Simulation summary

rhombohedral lanthanum bismuth selenide (La3BiSe3) (R3c, No. 161) / r2SCAN+rVV10 / unit-cell volume (hexagonal axes): 1194 Å³ / number of atoms in the cell: 42 / volume per atom: 28.44 Å³
Ba3Fe2PbO9 (P-3m1) / PET-OMat-S (machine-learned potential) / cell volume: 212.1 Å³ / number of formula units Z: 1
triclinic Bi24PtSb7S48 (P1, No. 1) / r2SCAN+rVV10 / conventional cell volume (80 atoms): 2085 Å³
monoclinic intermetallic Zr3Pd7 (C2/m, No. 12) / r2SCAN / unit cell volume: 331.0 Å³ / number of atoms in the cell: 20
antiperovskite La3AlN (Pm-3m, No. 221) / r2SCAN / unit-cell volume: 132.7 Å³ / number of formula units Z: 1
tetragonal tungsten germanide (W4Ge3) (P4/nmm, No. 129) / r2SCAN / cell volume V: 214.6 Å³ / number of atoms in the cell: 14
trigonal Ta2Mo2S7Se (P3m1, No. 156) / PBE+D3(BJ) / unit cell volume: 220.2 Å³ / number of formula units Z: 1 / volume per atom: 18.35 Å³
cubic mercury titanium tin fluoride (HgTi8Sn7F48) (Fm-3m, No. 225) / PBE0 / cell volume: 4946 Å³ / number of formula units Z: 4
orthorhombic hafnium zirconium aluminum arsenide (Hf5ZrAlAs2) (Amm2, No. 38) / PBEsol / cell volume: 345.0 Å³ / number of atoms in the cell: 18
alpha-cristobalite SiO2 (P41212, No. 92) / PBEsol+U / volume of the conventional unit cell: 177.0 Å³ / number of atoms in the cell: 12
CuAgB2H8 (P3m1) / PBEsol / unit-cell volume: 107.2 Å³ / number of formula units Z: 1
tetragonal NaGeO (I4/mmm, No. 139) / r2SCAN / cell volume V (12 atoms): 199.6 Å³ / volume per atom: 16.63 Å³
monoclinic YSb3Te6 (P21/m, No. 11) / r2SCAN / unit-cell volume: 692.2 Å³ / number of formula units Z: 2 / volume per atom: 34.61 Å³
cubic intermetallic La3Au3Bi4 (I-43d, No. 220) / PBE / unit cell volume (Z = 4): 1138 Å³ / volume per atom: 28.46 Å³
monoclinic yttrium titanium germanide (Y2Ti3Ge4) (P21/c, No. 14) / r2SCAN / unit cell volume (18 atoms): 337.9 Å³
tetragonal intermetallic Pd6HgZn (P4/mmm, No. 123) / r2SCAN / cell volume V: 122.7 Å³ / number of formula units Z: 1 / volume per atom: 15.34 Å³